First-principles data

Crystal & Space group & System & Theory & Remark & Result & expt. \\
\hline
BiSbSeTe2 & P2/m & sheet, 1 layer & r2SCAN+D3(BJ) & - & cleavage energy 0.31 J/m² & - \\
CaH₄P₂O₈ (calcium dihydrogen phosphate) & P-1 & - & PBE0 & - & energy of formation -2.03 eV per atom & formation enthalpy -3121.3 kJ/mol (298 K) \\
WCo2Ag & P4/mmm & on the lattice of TaCo2Ag & MACE-MPA-0 (machine-learned potential) & - & lowest optical phonon at the zone centre (negative if imaginary) -36.75 cm⁻¹ & - \\
rubidium potassium scandium fluoride Rb₂KScF₆ & I4/m & - & PBE & - & density 3.20 g/cm³; energy above competing phases -8 meV/atom; cohesive energy 4.65 eV/atom & - \\
hafnium ruthenium nickel silicide HfRuNiSi₂ & I-4m2 & - & r2SCAN & - & density of states within about 0.2 eV of the Fermi level 0.413 states/eV per atom; shear modulus (Hill average) 100.2 GPa; Young's modulus (Hill average) 258.0 GPa; elastic constant C11 304.5 GPa; elastic constant C12 152.0 GPa; elastic constant C13 139.4 GPa & - \\
actinium tin bromide AcSn₂Br₇ & Pmn2₁ & - & HSE06 & - & calculated least direct gap 3.30 eV & - \\
cubic gallium(III) phosphide & - & (001) in-plane biaxial strain of +1.6%, no out-of-plane cell relaxation & revTPSS & - & mean electron mass 0.33 electron masses & unstrained GaP (F-43m): electron mass 0.35 m_e (298 K) \\
hcp Zn & P63/mmc & - & PBEsol & - & lowest optical phonon at the zone centre (negative if imaginary) 73.13 cm⁻¹ & - \\
intermetallic NiRhAl₂ & P4/mmm & - & PET-OMat-S (machine-learned potential) & - & shear modulus (Hill average) 73.53 GPa; Young's modulus (Hill average) 193.1 GPa; elastic constant C11 240.1 GPa; elastic constant C12 125.3 GPa; elastic constant C13 152.9 GPa; elastic constant C33 208.6 GPa & - \\
potassium sodium barium hydride KNa₂BaH₅ & C2 & - & r2SCAN & - & volume 18.3 Å³ per atom & - \\
LaB₅C & P4mm & - & r2SCAN & - & spin polarisation of the current, negative for the minority spin 0.0 % & - \\
ThTeF2 & R3m & - & r2SCAN+D4 & - & density 8.03 g/cm³; energy above competing phases 31 meV/atom & - \\
cesium lithium molybdenum chloride Cs₂LiMoCl₆ & P-3m1 & - & r2SCAN+U+rVV10 & - & density 3.56 g/cm³ & - \\
intermetallic TiAgCu₂ & I-4m2 & - & PBEsol & - & density of states within about 0.2 eV of the Fermi level 0.822 states/eV per atom; mean Fermi velocity 2.757 10⁵ m/s; shear modulus (Hill average) 43.82 GPa; Young's modulus (Hill average) 119.6 GPa; elastic constant C11 173.8 GPa; elastic constant C12 129.0 GPa & - \\
β-iron monoboride & - & - & PBEsol+DMFT at 600 K with a fixed double counting & - & magnetic ions' share of the states at the poorer edge of the gap by DMFT, taken as 0 if there is no gap or a wide band sets it 0.0 % & - \\
Pt2SSe2Te & Pm & As substituting for Se (site 1 of 2), 1 in 8 & PBE & doubtful: it includes the strain energy of another functional's geometry & substitution energy 0.26 eV & - \\
P-doped Al₄Ga₃₂N₃₆ & - & - & VASP (PBE+U) & - & level above the valence edge 0.07671 eV; barrier to hole capture 0.0180 eV; log10 of the hole capture coefficient -6.61 cm³/s; luminescence energy 3.24 eV & - \\
bcc iron(111) surface & Im-3m & film thickness 12.2 Å & LDA (VWN) & - & density of states within about 0.2 eV of the Fermi level 1.238 states/eV per atom; spin polarisation near the Fermi level 16.11 %; largest spin moment on one atom 2.741 μB & - \\
indium gallium selenide InGaSe₂ & P6₃mc & - & r2SCAN+rVV10 & - & lowest optical phonon at the zone centre (negative if imaginary) 17.64 cm⁻¹ & - \\
CsCl-type ZrOs & - & - & r2SCAN & - & density 13.33 g/cm³; energy above competing phases -114 meV/atom; cohesive energy 7.53 eV/atom; states at Fermi level 0.18 per eV per atom & - \\
barium cadmium sulfide BaCdS₂ & Pnma & - & PBE & - & net moment 0.00 μB per atom & - \\
palladium aluminum silicide Pd₂AlSi & Fm-3m & - & PBEsol & - & net moment 0.00 μB per atom & - \\
intermetallic Fe₂PdNi & P3m1 & P = 5 GPa & PBEsol & doubtful: a reported test of magnetic order or of stability may not show what is said of it & net moment 1.55 μB per atom & - \\
thallium lanthanum bromide TlLaBr₆ & R3 & - & r2SCAN+rVV10 & - & density 4.89 g/cm³; energy above competing phases 78 meV/atom; cohesive energy 3.29 eV/atom & - \\